Computed values

yttrium platinum telluride Y6PtTe2 (P-62m, #189) | r²SCAN+rVV10 | net spin moment (with spin-orbit coupling): 1.17 μB per formula unit
silver platinum fluoride Ag3PtF8 (C222, #21) | r2SCAN | net spin moment (with spin-orbit coupling): 0.91 μB per formula unit